Calculated properties

With Ziman's formula (on r²SCAN's electron-phonon coupling, with PBEsol's spin-orbit correction), we obtain for TiTaN (P3m1) a rise of the phonon-limited resistivity with temperature at 300 K of 0.437 % per K.